First-principles data

formula & space group & theory & remark & result \\
\hline
InGa$_5$N$_6$ & Pmc2$_1$ & DFT (r2SCAN) & - & magnetic moment 0.00 μB/formula unit \\
Tm$_2$NiGe$_6$ & Amm2 & DFT-PBE & 4f moments left out & total spin moment per formula unit 0.00 μB \\
Al$_2$TiO$_5$ (aluminium titanate) & Cc & hybrid DFT (HSE06) & - & magnetic moment 0.00 μB/formula unit \\
TaMoTeF$_{15}$ & P$\bar{3}$ & r²SCAN+rVV10 & - & total magnetic moment per formula unit 0.00 μB \\
Mn2OPY & Cmcm, orthorhombic & r²SCAN+rVV10 & - & magnetic moment 0.71 μB/formula unit \\
HgAu$_2$S$_4$ & P$\bar{1}$ & r²SCAN+rVV10 & - & total magnetic moment 0.00 μB per formula unit \\
Sr$_6$Sn$_2$O & P2$_1$/c & DFT (r2SCAN) & - & magnetic moment per formula unit 0.00 μB \\
Mg$_2$SeS & R$\bar{3}$m & HSEsol & - & total magnetic moment 0.00 μB per formula unit \\
thiospinel magnesium thiochromite & - & DFT-PBEsol & - & total spin moment per formula unit 6.00 μB \\
Li$_4$Co$_3$O$_7$ & P1 & r²SCAN+U & - & magnetic moment 0.00 μB per formula unit \\
Ni$_2$Ga$_2$Ge & P$\bar{3}$m1 & DFT-PBEsol & - & magnetic moment 0.00 μB per formula unit \\
SnMo$_2$O$_8$ & P2/c & hybrid DFT (HSE06) & - & total spin moment 0.00 μB per formula unit \\
Ge$_2$SeS & Pmc2$_1$ & rev-vdW-DF2 & - & magnetic moment 0.00 μB per formula unit \\
tau-Ti$_2$Co$_{21}$B$_6$ & - & rVV10 & - & net moment 18.97 μB/formula unit \\
Cs$_2$Si$_2$S$_5$ & C2 & r²SCAN+rVV10 & - & total spin moment 0.00 μB/formula unit \\
Dy$_2$MgS$_4$ & Cmc2$_1$ & DFT (r2SCAN) & 4f moments left out & magnetic moment 0.00 μB per formula unit \\
Ti$_5$Co$_4$Zn & P4/mmm & DFT (r2SCAN) & - & net magnetic moment 0.00 μB/formula unit \\
LaCoRuGa$_2$ & I$\bar{4}$m2 & DFT (r2SCAN) & - & total magnetization 0.04 μB per formula unit \\
LiGaAl$_2$O$_2$N$_2$ & P2$_1$ & hybrid DFT (HSE06) & - & total magnetic moment per formula unit 0.00 μB \\
A15 Mo$_3$Ir & - & DFT (r2SCAN) & - & magnetic moment per formula unit 0.00 μB \\
ScFe$_2$In & Fm$\bar{3}$m & HSE03 & another spin order may be lower & net moment 5.28 μB/formula unit \\
Sc$_3$B$_4$ & Immm & DFT (r2SCAN) & - & total magnetization 0.86 μB per formula unit \\
Ca$_3$MoO$_6$ & R3 & r²SCAN+U & - & total spin moment per formula unit 0.00 μB \\
BaBeO2 & Cmce & HSEsol & - & net moment 0.00 μB/formula unit \\